At the r2SCAN meta-GGA level, Mn2CoRh9 in P4/mmm, No. 123 shows a 3d-projected electron count per Mn site in the occupied bands of 5.5, a centroid of the occupied Mn 3d PDOS (EF = 0) of -2.90 eV, a 3d-projected electron count per Co site in the occupied bands of 7.5, a centroid of the occupied Co 3d PDOS (EF = 0) of -3.05 eV, a 4d-projected electron count per Rh site in the occupied bands of 8.3 and a centroid of the occupied Rh 4d PDOS (EF = 0) of -2.91 eV.